Calculations on the Y-Mg-Hf compound Y$_2$MgHf (P4/mmm) with r²SCAN yield a Bader volume averaged over Y sites of 21.7 Å3, a Bader volume averaged over Mg sites of 29.9 Å3 and a Bader volume averaged over Hf sites of 36.5 Å3. With r²SCAN, we obtain for the (010) facet of Sc-Fe-Hg compound Sc$_6$Fe$_2$Hg (Immm) a γ$_{surf}$ of 1.45 J m⁻². With r²SCAN, we obtain for Rb6O2Te (Fm-3m) a total magnetic moment per atom of 0.00 μB/atom. With r²SCAN, we obtain for the (102) facet of Li-Pt-In compound Li$_2$PtIn$_8$ (P4/mmm) a work function φ of 3.83 eV. Calculations on sodium bismuth tin bromide (Na$_2$BiSnBr$_8$) (P2/m) with HSE06 yield a calculated band gap E$_g$ of 0.76 eV. With r²SCAN, we obtain for LiYb2OsO6 (P21/c) a formation energy from the elements of -2.51 eV/atom. Calculations on I4/mmm HfH2(112) on Pm-3m Ca3SnO(100) with r2SCAN+rVV10 yield a minimum distance across the interface d$_{min}$ of 2.03 Å and an interfacial dipole shift of 1.41 eV. With r²SCAN, we obtain for ordered Ga$_{1.5}$Al$_{0.5}$NAs (Fmm2) a theoretical density of 5.291 g/cm^3, a nearest-neighbor distance averaged over all atoms of 2.103 Å, a length of lattice vector a of 7.140 Å, a lattice parameter b of 7.205 Å, a unit-cell edge length c of 10.10 Å and a mean distance d$_{avg}$ of the 4 nearest atoms from the N site of 2.047 Å. Calculations on CaY3Zn4 (P4/mmm) with r²SCAN yield a CIELAB lightness L* of 75, a CIE 1976 a* coordinate of 0.00, a CIELAB b* of -1 and a colour coordinate C* (CIELAB) of 1. Calculations on FeTi(PO$_4$)$_2$ (P1) with r2SCAN+U shifted to the HSE06 gap yield a refractive index (589 nm, 51° from c) of 1.90, a 589 nm refractive index along an indicatrix axis inclined at 40° to b of 1.91 and a refractive index n at 29° from [100] (λ = 589 nm) of 1.92. Calculations on Cl$_{\mathrm{O}}$ in Ba$_3$Sc(CO$_3$)F$_7$ (Cmcm) (site 8g at 0.1 0.59 0.25) with HSE06 (remark: further charges may be stable) yield a trap level E$_t$ − E$_v$ (+/-) of 3.83 eV and a trap depth E$_c$ − E$_t$ (+/-) of 3.31 eV. With HSE06, we obtain for ordered Zr$_{0.75}$Ti$_{0.25}$SnO$_3$ (Pm) (remark: without LO-TO splitting) an ω$_{max}$(Γ) of 765 cm^-1. Calculations on the Ta-Ir-Zn compound Ta$_2$Ir$_2$Zn (P4/mbm) with TM yield a calculated band gap E$_g$ of 0.00 eV. With r²SCAN, we obtain for TiSe (Pnma) (-3.6% biaxial strain in the (001) plane, other dimensions held) a density of states N(E) averaged over approximately E$_F$ ± 0.2 eV of 0.475 states/eV per atom, a ΔE vs. the undeformed cell of 41.91 meV/atom and an average in-plane stress (tensile positive) of -11.09 GPa. Calculations on lanthanum bismuth oxide (LaBiO$_4$) (I4$_1$/a) with r²SCAN (remark: without LO-TO splitting) yield an ω$_{max}$(Γ) of 629 cm^-1. Calculations on sodium thallium gallium bromide (Na$_2$TlGaBr$_4$) (P2/m) with r2SCAN+rVV10 yield a ΔE$_{hull}$ of 84 meV/atom, a crystal binding energy relative to isolated atoms of 2.93 eV/atom, a theoretical density of 4.52 g/cm^3 and a DFT+SOC formation energy of -1.205 eV/atom. Calculations on sodium bismuth protactinium selenide (Na$_3$Bi$_3$PaSe$_8$) (R$\bar{3}$m) with r2SCAN+rVV10 yield an average volume per atom of 28.1 Å3/atom. With r2SCAN+rVV10, we obtain for rubidium technetium chloride (Rb$_2$TcCl$_6$) (Fm$\bar{3}$m) a ΔE$_{hull}$ of 0.0 meV/atom, a crystal binding energy relative to isolated atoms of 3.55 eV/atom and a theoretical density of 3.33 g/cm^3. Calculations on the Ta-Zn-Al compound Ta$_2$ZnAl (Amm2) (+3% biaxial strain in the (001) plane) with PBEsol yield a lowest zone-center optical phonon frequency (negative if imaginary) of 68.36 cm^-1. With r²SCAN, we obtain for lead gadolinium oxide (PbGd$_2$O$_2$) (I4/mmm) an average volume per atom of 21.3 Å3/atom. Calculations on In2ZrSe3 (P21/m) with r2SCAN+rVV10 yield an electron band mass of 0.79 m_0. With r2SCAN+U, we obtain for Co2Mn3Sn(PO4)6 (P1) an electron band mass of 6.30 m_0. Calculations on lithium lead oxide (Li$_8$PbO$_6$) (R$\bar{3}$) (at 300 K) with r²SCAN yield a lattice thermal conductivity κ$_L$ of 3.9 W m⁻¹ K⁻¹, a phonon thermal conductivity of the isotopically pure crystal of 3.9 W m⁻¹ K⁻¹, a lattice thermal conductivity at a grain size of 100 nm of 2.9 W m⁻¹ K⁻¹, a lattice thermal diffusivity of 1.2 mm²/s, a volumetric heat capacity at constant volume of 3.35 MJ/(m³ K) and a heat-capacity-weighted relative anharmonic linewidth (% of phonon frequency) of 6.5. Calculations on the Mg-Pd-Zn compound MgPd$_2$Zn$_2$ (C2/m) with r²SCAN yield a formation energy from the elements of -0.52 eV/atom.